Ca11Al14O32 (C2), holes / r²SCAN with spin–orbit coupling (remark: The holes are so heavy that they may hop rather than move in bands, which the calculation assumes) / 300 K Seebeck coefficient when doped to 1e+18 carriers per cubic centimeter: 724 μV K⁻¹ / 300 K Seebeck coefficient when doped to 1e+19 carriers per cubic centimeter: 526 μV K⁻¹ / 300 K Seebeck coefficient when doped to 1e+20 carriers per cubic centimeter: 326 μV K⁻¹ / 300 K Seebeck coefficient when doped to 1e+21 carriers per cubic centimeter: 109 μV K⁻¹
BaZn$_{3}$ScGaO$_{7}$ (P6$_{3}$mc, No. 186), n-type carriers / HSE06 with spin–orbit coupling / 300 K Seebeck coefficient when doped to 1e+18 carriers per cubic centimeter: -360 μV K⁻¹ / 300 K Seebeck coefficient when doped to 1e+19 carriers per cubic centimeter: -174 μV K⁻¹ / 300 K Seebeck coefficient when doped to 1e+20 carriers per cubic centimeter: -48 μV K⁻¹
CuCoZrS$_{4}$ (Imma, No. 74), n-type carriers / r²SCAN with spin–orbit coupling (remark: The undoped crystal's own electrons and holes change the coefficient by 10 μV/K or more up to 10¹⁸ per cm³ at 300 K, up to 10²⁰ at 600 K and up to 10²⁰ at 900 K, and the second set's often at heavier doping and lower temperature too. Those values hang on the gap, and on giving electrons and holes the same relaxation time. r2SCAN usually makes a gap too narrow) / 300 K Seebeck coefficient when doped to 1e+18 carriers per cubic centimeter: -536 μV K⁻¹ / 300 K Seebeck coefficient when doped to 1e+19 carriers per cubic centimeter: -381 μV K⁻¹ / 300 K Seebeck coefficient when doped to 1e+20 carriers per cubic centimeter: -196 μV K⁻¹ / 300 K Seebeck coefficient when doped to 1e+21 carriers per cubic centimeter: -75 μV K⁻¹
Li2BaMg(PO4)2 (P-3), electrons / r²SCAN with spin–orbit coupling / 300 K Seebeck coefficient when doped to 1e+18 carriers per cubic centimeter: -404 μV K⁻¹ / 300 K Seebeck coefficient when doped to 1e+19 carriers per cubic centimeter: -215 μV K⁻¹ / 300 K Seebeck coefficient when doped to 1e+20 carriers per cubic centimeter: -91 μV K⁻¹ / 300 K Seebeck coefficient when doped to 1e+21 carriers per cubic centimeter: -65 μV K⁻¹